Simulation summary

| Formula | Symmetry | experiment | Functional | Constant-volume heat capacity at 50 K [J/(mol K)] | Constant-volume heat capacity at 100 K [J/(mol K)] | Constant-volume heat capacity at 200 K [J/(mol K)] | Constant-volume heat capacity at 298 K [J/(mol K)] | Constant-volume heat capacity at 600 K [J/(mol K)] | Constant-volume heat capacity at 1000 K [J/(mol K)] |
|---|---|---|---|---|---|---|---|---|---|
| tetragonal Ir$_2$TiAl | I4/mmm, no. 139 | - | r2SCAN meta-GGA | 23.6 | 54.8 | 82.4 | 91.2 | 97.6 | 98.8 |
| tetragonal Ag$_2$BeSiTe$_4$ | I-4, no. 82 | - | r²SCAN+rVV10 | 85.6 | 132.0 | 170.4 | 184.0 | 195.2 | 197.6 |
| monoclinic MgSO$_4$·H$_2$O | C2/c, no. 15 | heat capacity = 33 cal/(mol K) for MgSO4(H2O) (282 K) | r2SCAN meta-GGA | 16.2 | 47.7 | 93.6 | 124.2 | 171.9 | 195.3 |
| MgCdS2 | Pna21 | - | r2SCAN meta-GGA | 25.6 | 51.6 | 80.4 | 90.0 | 97.2 | 98.8 |
| triclinic Ga$_3$AlO$_6$ | P-1, no. 2 | - | r2SCAN meta-GGA | 16 | 58 | 131 | 176 | 226 | 240 |
| tetragonal Be$_3$P$_2$ (beryllium phosphide) | P4$_2$/nmc, no. 137 | - | r2SCAN meta-GGA | 6.5 | 29.0 | 71.0 | 94.0 | 115.5 | 121.5 |
| rhombohedral NaLuS$_2$ (sodium lutetium sulfide) | R-3m, no. 166 | - | r2SCAN meta-GGA | 24.0 | 58.0 | 85.2 | 92.8 | 98.0 | 99.2 |
| hexagonal Tl$_3$BO$_3$ (thallium(I) orthoborate) | P6$_3$/m, no. 176 | - | r2SCAN meta-GGA | 67.9 | 99.4 | 123.2 | 137.2 | 158.9 | 168.0 |
| PtP2S6 | R3 | - | r²SCAN+rVV10 | 37.8 | 94.5 | 158.4 | 187.2 | 213.3 | 220.5 |
| arsenopyrite-type RhP2 | P21/c | - | r2SCAN meta-GGA | 5.1 | 23.4 | 50.7 | 62.1 | 71.4 | 73.5 |
| double perovskite Ba$_2$ScTaO$_6$ | - | - | r2SCAN meta-GGA | 41 | 100 | 171 | 204 | 236 | 244 |
| monoclinic C$_2$H$_3$N$_3$S | P2$_1$/c, no. 14 | - | r²SCAN+rVV10 | 27.0 | 45.0 | 72.0 | 98.1 | 151.2 | 182.7 |